Simulation summary

Formula, Space group, Theory, Coherence (tunnelling) conductivity normalised to total κ_L at 300 K (HSE06 + BTE) [%], "Lattice thermal conductivity anisotropy ratio κ_max/κ_min at 300 K (BTE, HSE06)", "HSE06-BTE phonon thermal conductivity at 300 K, minimised over all directions [W/(m·K)]", "Phonon ⟨Γ/ω⟩ at 300 K (HSE06, BTE) [%]", Directionally averaged HSE06 κ_L at 300 K [W/(m·K)]
tetragonal ordered Mg0.25Cd0.75Se, I-42m, Boltzmann equation in the hybrid HSE06, 1.47, 1.04, 5.86, 1.50, 6.03